cubic Mg4SnSiO8 (space group F-43m) was studied in PBEsol, where its cell volume equals 584.0 Å³ and its number of atoms in the cell equals 56.
Within rVV10, C8O4Te2 (space group Pnnm) is found to have a unit cell volume of 448.4 Å³ and a number of atoms in the cell of 28.
tetragonal NbNi6Al (space group P4/mmm) was studied in r²SCAN, where its cell volume equals 91.84 Å³ and its number of atoms in the cell equals 8.
Ca3Au2 (space group R-3) was studied in r²SCAN, where its unit cell volume (hexagonal axes) equals 1245 Å³, its number of atoms in the cell equals 45 and its volume per atom equals 27.67 Å³.
orthorhombic WPt (space group Pmma) was studied in r²SCAN, where its unit cell volume (4 atoms) equals 61.00 Å³.
SrCaMg2Zn2Ge4 (space group C222) was studied in PET-OMAD-S (machine-learned potential), where its volume of the unit cell equals 413.2 Å³ and its number of formula units Z equals 2.
Within r²SCAN, trigonal TiWC (space group P3m1) is found to have a unit cell volume of 37.48 Å³ and a number of formula units Z of 1.
hexagonal IrCu (space group P-6m2) was studied in PBE, where its unit cell volume (2 atoms) equals 27.04 Å³.